alpha-quartz O2Si in P3_221, trigonal was studied in PBEsol+D3(BJ)-ATM, where its unit-cell volume (9 atoms) equals 111.3 Å³. Within r²SCAN, Cd3Pt4Hg in I4/mmm is found to have a unit-cell volume of 274.4 Å³ and a number of atoms in the cell of 16. orthorhombic AuLaNiTl4 in Pnma, orthorhombic was studied in PBE, where its unit-cell volume equals 681.5 Å³ and its number of formula units Z equals 4. beta-F2Kr in P4_2/mnm, tetragonal was studied in r2SCAN+D3(BJ), where its unit-cell volume equals 116.7 Å³ and its number of atoms in the cell equals 6. cubic F6NaRu in F-43m, cubic was studied in r²SCAN, where its unit-cell volume (32 atoms) equals 485.4 Å³. tetragonal AlBaGa3 in I4mm, tetragonal was studied in LDA, where its unit-cell volume (10 atoms) equals 214.4 Å³. Within MACE-MPA-0 (machine-learned potential), LiInHf2O6 in Pmm2 is found to have a unit-cell volume (10 atoms) of 146.2 Å³ and a volume per atom of 14.62 Å³. monoclinic ClF2K in C2/m, monoclinic was studied in r²SCAN, where its unit-cell volume (Z = 2) equals 169.3 Å³. rhombohedral AgFr5Sb2 in R-3m, rhombohedral was studied in r2SCAN+rVV10, where its unit-cell volume (hexagonal axes) equals 1128 Å³, its number of atoms in the cell equals 24 and its volume per atom equals 46.99 Å³. cubic Au2Ga in Fm-3m, cubic was studied in AM05, where its unit-cell volume (Z = 4) equals 220.0 Å³. rhombohedral Ca2La2Pd3 in R-3m, rhombohedral was studied in r²SCAN, where its unit-cell volume (hexagonal axes) equals 554.0 Å³ and its number of formula units Z equals 3. Within r²SCAN, Sr23PbNb4O32 in Cm is found to have a unit-cell volume (Z = 2) of 2087 Å³ and a volume per atom of 17.39 Å³.